With PBEsol, we obtain for tetragonal Rh-Sn compound RhSn2 in I4/mcm, No. 140 a conventional cell volume of 232.2 Å³ and a number of formula units Z of 4.

Calculations on orthorhombic MgIn2O4 (magnesium indium oxide) in Imma, No. 74 with r2SCAN+rVV10 yield a conventional cell volume (Z = 4) of 347.8 Å³.

With r2SCAN, we obtain for berlinite (AlPO4) in P3121 a conventional cell volume of 232.9 Å³, a number of atoms in the cell of 18 and a volume per atom of 12.94 Å³.

With HSE06+D3(BJ), we obtain for trigonal Hf2 S3 Se5 Zr2 in P3m1, No. 156 a conventional cell volume of 273.7 Å³, a number of formula units Z of 1 and a volume per atom of 22.81 Å³.